DFT results

Within r²SCAN+rVV10, from the optical spectrum, MgPtPb intermetallic (F-43m) is found to have a plasma frequency ωp of the free electrons of 6.83 eV.
Within GGA-PBE, BiCdS2Br (C2/m) is found to have a theoretical bandgap of 1.73 eV.